Calculated properties

LaPt₄Ga₆ (P-6m2) | r2SCAN meta-GGA | bulk modulus 143 GPa
Mn₃Fe₂Ge₃ (Fmmm) | rVV10 | bulk modulus 190 GPa
Sr₂InS₄ (P-1) | r2SCAN+rVV10 | bulk modulus 41 GPa
Y₃ZnGa₃Ge₂ (P-62m) | r2SCAN meta-GGA | bulk modulus 82 GPa